Calculated properties

crystal, space group, functional, result
ZnCoTi₃, "P2₁/m, monoclinic", r2SCAN, Ti 3d PDOS per atom integrated over occupied states 3.0; occupied Ti 3d band center relative to the Fermi level -1.59 eV; Co 3d PDOS per atom integrated over occupied states 7.9; occupied Co 3d band center relative to the Fermi level -2.49 eV; Zn 3d PDOS per atom integrated over occupied states 9.9; occupied Zn 3d band center relative to the Fermi level -7.33 eV
PdNi₃Zr₃As₄, "Pm, monoclinic", r2SCAN, Zr 4d PDOS per atom integrated over occupied states 3.1; occupied Zr 4d band center relative to the Fermi level -3.04 eV; Ni 3d PDOS per atom integrated over occupied states 8.9; occupied Ni 3d band center relative to the Fermi level -2.21 eV; Pd 4d PDOS per atom integrated over occupied states 9.2; occupied Pd 4d band center relative to the Fermi level -3.75 eV
GaW₅Ta₆, "Immm, orthorhombic", r2SCAN, Ga 4p PDOS per atom integrated over occupied states 2.5; occupied Ga 4p band center relative to the Fermi level -3.26 eV
VSnCaF₆, "P3̄1c, trigonal", r2SCAN+U, F 2p PDOS per atom integrated over occupied states 5.7; band center ε_2p − E_VBM of occupied F states -6.14 eV
D019 Al₃Ti, -, r2SCAN, Ti 3d PDOS per atom integrated over occupied states 3.2; occupied Ti 3d band center relative to the Fermi level -1.95 eV; Al 3p PDOS per atom integrated over occupied states 2.2; occupied Al 3p band center relative to the Fermi level -4.18 eV
BaGeF₆, "R3̄m, rhombohedral", r2SCAN, Ba 5p PDOS per atom integrated over occupied states 6.0; band center ε_5p − E_VBM of occupied Ba states -8.50 eV; Ge 4s PDOS per atom integrated over occupied states 0.5; band center ε_4s − E_VBM of occupied Ge states -6.47 eV; Ge 4p PDOS per atom integrated over occupied states 0.7; band center ε_4p − E_VBM of occupied Ge states -3.79 eV
GaCuPtIr, "F4̄3m, cubic", r2SCAN, Ir 5d PDOS per atom integrated over occupied states 8.2; occupied Ir 5d band center relative to the Fermi level -2.69 eV; Pt 5d PDOS per atom integrated over occupied states 9.0; occupied Pt 5d band center relative to the Fermi level -3.75 eV; Cu 3d PDOS per atom integrated over occupied states 9.7; occupied Cu 3d band center relative to the Fermi level -2.54 eV
Pt₈Rh, "I4/mmm, tetragonal", r2SCAN, Rh 4d PDOS per atom integrated over occupied states 8.1; occupied Rh 4d band center relative to the Fermi level -2.81 eV; Pt 5d PDOS per atom integrated over occupied states 8.9; occupied Pt 5d band center relative to the Fermi level -3.48 eV
RhFeTl₂O₆, "R3, rhombohedral", r2SCAN+U, Tl 6s PDOS per atom integrated over occupied states 0.9; occupied Tl 6s band center relative to the Fermi level -6.09 eV; Tl 6p PDOS per atom integrated over occupied states 0.7; occupied Tl 6p band center relative to the Fermi level -4.42 eV; Fe 3d PDOS per atom integrated over occupied states 5.7; occupied Fe 3d band center relative to the Fermi level -6.82 eV
C₉H₂₀Cl₂N₂O₅Pt, "P1̄, triclinic", r2SCAN+rVV10, C 2p PDOS per atom integrated over occupied states 2.8; band center ε_2p − E_VBM of occupied C states -5.01 eV; O 2p PDOS per atom integrated over occupied states 4.6; band center ε_2p − E_VBM of occupied O states -3.27 eV; Cl 3p PDOS per atom integrated over occupied states 5.5; band center ε_3p − E_VBM of occupied Cl states -1.69 eV
Sn₄Cu₂Y₃, "C2/m, monoclinic", r2SCAN, Y 4d PDOS per atom integrated over occupied states 2.2; occupied Y 4d band center relative to the Fermi level -2.38 eV; Cu 3d PDOS per atom integrated over occupied states 9.7; occupied Cu 3d band center relative to the Fermi level -3.56 eV; Sn 5s PDOS per atom integrated over occupied states 1.4; occupied Sn 5s band center relative to the Fermi level -7.87 eV
C₇H₁₃O₈N, "P1, triclinic", r2SCAN+rVV10, C 2p PDOS per atom integrated over occupied states 2.4; band center ε_2p − E_VBM of occupied C states -5.12 eV; H 1s PDOS per atom integrated over occupied states 0.6; band center ε_1s − E_VBM of occupied H states -5.69 eV; O 2p PDOS per atom integrated over occupied states 4.7; band center ε_2p − E_VBM of occupied O states -3.18 eV
ZnW₄Ta₅, "P4/mmm, tetragonal", r2SCAN, Ta 5d PDOS per atom integrated over occupied states 4.1; occupied Ta 5d band center relative to the Fermi level -2.19 eV; W 5d PDOS per atom integrated over occupied states 5.0; occupied W 5d band center relative to the Fermi level -2.09 eV; Zn 3d PDOS per atom integrated over occupied states 9.9; occupied Zn 3d band center relative to the Fermi level -7.30 eV
Bi₄Pt₃Ce₃, "I4̄3d, cubic", r2SCAN+rVV10, Ce 5d PDOS per atom integrated over occupied states 2.3; occupied Ce 5d band center relative to the Fermi level -2.36 eV; Ce 4f PDOS per atom integrated over occupied states 1.1; occupied Ce 4f band center relative to the Fermi level -0.43 eV; Pt 5d PDOS per atom integrated over occupied states 9.0; occupied Pt 5d band center relative to the Fermi level -3.28 eV
Tl₄CsSb₂, "Cmmm, orthorhombic", r2SCAN+rVV10, Cs 5p PDOS per atom integrated over occupied states 6.0; occupied Cs 5p band center relative to the Fermi level -9.26 eV; Tl 6s PDOS per atom integrated over occupied states 1.7; occupied Tl 6s band center relative to the Fermi level -5.82 eV; Tl 6p PDOS per atom integrated over occupied states 1.4; occupied Tl 6p band center relative to the Fermi level -3.46 eV
KV2AsO8, C2/m, r2SCAN, As 4p PDOS per atom integrated over occupied states 1.1; band center ε_4p − E_VBM of occupied As states -5.80 eV; O 2p PDOS per atom integrated over occupied states 4.8; band center ε_2p − E_VBM of occupied O states -2.30 eV